Computed values

- monoclinic Ca2La3Ge5 (C2/m, monoclinic): DFT (r2SCAN) unit cell volume 4166 Å³, number of formula units Z 16
- triclinic BaSr2Pb3Se5S (P1, triclinic): hybrid DFT (HSE06) unit cell volume 368.1 Å³, number of formula units Z 1, volume per atom 30.68 Å³
- tetragonal KNaAl2Te4 (I422, tetragonal): DFT (r2SCAN) unit cell volume 498.7 Å³, number of formula units Z 2, volume per atom 31.17 Å³
- hcp elemental tantalum: DFT (r2SCAN) unit cell volume (2 atoms) 37.09 Å³